DFT results

According to DFT (r2SCAN), Rh4MnY2P3 (P-4m2) has a bulk modulus of 168 GPa. According to DFT (r2SCAN), Zr5CuIn4 (P4/mmm) has a plasma energy of 3.65 eV, a Fermi velocity v_F (rms) of 4.35 ×10⁵ m/s, a ρλ of 17.5 ×10⁻¹⁶ Ω m², a minimum unscreened plasma frequency of 1.85 eV, a ħω_p (max) of 4.27 eV and a ρ × λ (best axis) of 13.2 ×10⁻¹⁶ Ω m². According to DFT (r2SCAN), Na4CuTeO6 (C2/c) has a calculated density of 4.45 g/cc, a decomposition energy (negative if stable) of -19 meV atom⁻¹ and an E_coh of 3.86 eV/atom. According to DFT (r2SCAN), CuIr2Y2 (Immm) has a superconducting energy gap of 0.095 meV, a London length λ_L of 60 nm, a superconducting coherence length of 680 nm, a renormalized Sommerfeld coefficient γ_0(1 + λ_ep) of 10 mJ/(K² mol of formula units), a spin-summed density of states at the Fermi energy of 0.57 per eV per atom and a plasma frequency of 4.0 eV. At the DFT (r2SCAN) level, Ga2Zn4Ti3 (C2/m) shows a real part ε_1 of the complex permittivity for 633 nm light of 1.9 and an imaginary part of the dielectric function at 633 nm of 16. At the DFT (r2SCAN) level, Co5LuP3 (Pnma) shows a Lu 5d PDOS at E_F (states/eV/Lu atom) of 0.22, a Lu 4f PDOS at E_F (states/eV/Lu atom) of 0.003, a Co 3d PDOS at E_F (states/eV/Co atom) of 0.41 and a P 3p PDOS at E_F (states/eV/P atom) of 0.097. According to DFT (r2SCAN), Rh5Y2SiB2 (P4/mbm) has a ρλ figure of merit along the worst transport axis of 124 ×10⁻¹⁶ Ω m². At the DFT (LDA) level, OsNbLiSi (F-43m) shows a lowest optical-branch frequency at the BZ center (negative for an imaginary mode) of 216.3 cm^-1.